formula, space group, measured, theory, result
Ba3 Ca1 N6 Re2, P-3m1, -, r2SCAN, ΔE_hull 0.0 meV per atom; E_coh 5.32 eV atom⁻¹; ρ_calc 6.08 g cm⁻³; formation enthalpy with spin-orbit coupling -0.973 eV atom⁻¹
Na3 O3 Sb1, I-43m, -, r2SCAN, ΔE_hull 0.0 meV per atom; E_coh 3.74 eV atom⁻¹; ρ_calc 3.74 g cm⁻³; formation enthalpy with spin-orbit coupling -1.697 eV atom⁻¹
As1 Ir1 S4, C2/m, -, r2SCAN+rVV10, ΔE_hull 9 meV per atom; E_coh 4.18 eV atom⁻¹; ρ_calc 5.69 g cm⁻³; formation enthalpy with spin-orbit coupling -0.352 eV atom⁻¹
FeZrI6, P-31m, -, r2SCAN+U+rVV10, ΔE_hull 3 meV per atom; ρ_calc 5.05 g cm⁻³; formation enthalpy with spin-orbit coupling -0.806 eV atom⁻¹
Fr3FeH6, Fm-3m, -, r2SCAN, ΔE_hull 0.0 meV per atom; ρ_calc 6.23 g cm⁻³; formation enthalpy with spin-orbit coupling -0.128 eV atom⁻¹
KTaSi3O9, P-6c2, -, r2SCAN, ΔE_hull 0.0 meV per atom; E_coh 6.47 eV atom⁻¹; ρ_calc 3.80 g cm⁻³; formation enthalpy with spin-orbit coupling -3.014 eV atom⁻¹
Ca1 Cs4 O12 U3, Im-3m, -, r2SCAN, ΔE_hull 37 meV per atom; E_coh 5.76 eV atom⁻¹; ρ_calc 7.15 g cm⁻³; formation enthalpy with spin-orbit coupling -3.025 eV atom⁻¹
C12H13BrO3, P21, -, r2SCAN+rVV10, ΔE_hull 213 meV per atom; E_coh 4.81 eV atom⁻¹; ρ_calc 1.79 g cm⁻³
RbKHgBr4, P21/m, -, r2SCAN+rVV10, ΔE_hull 23 meV per atom; E_coh 2.57 eV atom⁻¹; ρ_calc 4.34 g cm⁻³; formation enthalpy with spin-orbit coupling -1.368 eV atom⁻¹
C6H4N4S3, P21/c, -, r2SCAN+rVV10, ΔE_hull 361 meV per atom; E_coh 4.72 eV atom⁻¹; ρ_calc 1.71 g cm⁻³
Fr2CuAsBr6, Fm-3m, -, r2SCAN+rVV10, ΔE_hull 28 meV per atom; ρ_calc 5.82 g cm⁻³; formation enthalpy with spin-orbit coupling -1.095 eV atom⁻¹
Al1 Ba4 Nb1 O8, P21/c, -, r2SCAN, ΔE_hull 0.0 meV per atom; E_coh 6.07 eV atom⁻¹; ρ_calc 5.72 g cm⁻³
C1 N5 O2 Rb1, Cc, -, r2SCAN, ΔE_hull 626 meV per atom; E_coh 4.36 eV atom⁻¹; ρ_calc 2.43 g cm⁻³
Br5 Ca1 K2 Na1, Cmc21, -, r2SCAN+rVV10, ΔE_hull 33 meV per atom; E_coh 3.43 eV atom⁻¹; ρ_calc 3.12 g cm⁻³
chalcopyrite zinc silicon phosphide, I-42d, density 3.39 g/cm³ (X-ray), r2SCAN, ΔE_hull 0.0 meV per atom; E_coh 3.63 eV atom⁻¹; ρ_calc 3.41 g cm⁻³
Fe1 O7 P2 Zn1, P21/c, -, r2SCAN+U, ΔE_hull 2 meV per atom; ρ_calc 3.98 g cm⁻³